{"formula": "LaY2Ag4Sn4", "sg": "Immm, no. 71", "xc": "DFT (r2SCAN)", "lanthanum 5d occupation number per atom": 2.3, "E_F-referenced center of mass of the occupied La 5d partial DOS [eV]": -2.10, "lanthanum 4f occupation number per atom": 0.1, "E_F-referenced center of mass of the occupied La 4f partial DOS [eV]": -1.48, "yttrium 4d occupation number per atom": 2.1, "E_F-referenced center of mass of the occupied Y 4d partial DOS [eV]": -2.19}
{"formula": "MnCu3Au3", "sg": "P63/m, no. 176", "xc": "DFT (r2SCAN)", "manganese 3d occupation number per atom": 5.5, "E_F-referenced center of mass of the occupied Mn 3d partial DOS [eV]": -3.44, "copper 3d occupation number per atom": 9.8, "E_F-referenced center of mass of the occupied Cu 3d partial DOS [eV]": -2.74, "gold 5d occupation number per atom": 9.7, "E_F-referenced center of mass of the occupied Au 5d partial DOS [eV]": -4.84}
{"formula": "LaIr", "sg": "Cmcm, no. 63", "xc": "DFT (r2SCAN)", "lanthanum 5d occupation number per atom": 2.1, "E_F-referenced center of mass of the occupied La 5d partial DOS [eV]": -2.27, "lanthanum 4f occupation number per atom": 0.2, "E_F-referenced center of mass of the occupied La 4f partial DOS [eV]": -1.50, "iridium 5d occupation number per atom": 8.1, "E_F-referenced center of mass of the occupied Ir 5d partial DOS [eV]": -2.02}
{"formula": "Mg2ZnAsN", "sg": "P4/mmm, no. 123", "xc": "DFT (r2SCAN)", "zinc 3d occupation number per atom": 10, "Zn 3d-band center vs. VBM (occupied states) [eV]": -7.25, "arsenic 4s occupation number per atom": 1.8, "As 4s-band center vs. VBM (occupied states) [eV]": -10.27, "arsenic 4p occupation number per atom": 5.0, "As 4p-band center vs. VBM (occupied states) [eV]": -2.04}
{"formula": "BaPt6Ga12", "sg": "R-3m", "xc": "DFT (r2SCAN)", "barium 5p occupation number per atom": 5.9, "E_F-referenced center of mass of the occupied Ba 5p partial DOS [eV]": -14.08, "platinum 5d occupation number per atom": 8.9, "E_F-referenced center of mass of the occupied Pt 5d partial DOS [eV]": -4.23, "gallium 4s occupation number per atom": 1.1, "E_F-referenced center of mass of the occupied Ga 4s partial DOS [eV]": -7.05}
{"formula": "Ga3SiCN3", "sg": "Pm, no. 6", "xc": "DFT (r2SCAN)", "carbon 2p occupation number per atom": 3.7, "C 2p-band center vs. VBM (occupied states) [eV]": -2.42, "nitrogen 2p occupation number per atom": 4.3, "N 2p-band center vs. VBM (occupied states) [eV]": -3.36}
{"formula": "Ra2P2S6", "sg": "P21/c, no. 14", "xc": "r²SCAN+rVV10", "phosphorus 3p occupation number per atom": 3.0, "sulfur 3p occupation number per atom": 4.8, "S 3p-band center vs. VBM (occupied states) [eV]": -1.83}
{"formula": "Ag4Zn2Al3", "sg": "C2/m, no. 12", "xc": "DFT (r2SCAN)", "silver 4d occupation number per atom": 9.8, "E_F-referenced center of mass of the occupied Ag 4d partial DOS [eV]": -5.72, "zinc 3d occupation number per atom": 10, "E_F-referenced center of mass of the occupied Zn 3d partial DOS [eV]": -7.80, "aluminum 3p occupation number per atom": 2.8, "E_F-referenced center of mass of the occupied Al 3p partial DOS [eV]": -3.75}